First-principles data

Calculations on Fm-3m HoTe(100) on Pm-3m BaSnO3(100) with r²SCAN+rVV10 with HSE06 band edges (remark: this method failed a lab check: a barrier's change between two metals on one substrate; 4f levels left out) yield an electron injection barrier of 0.396 eV and a hole injection barrier of 2.19 eV.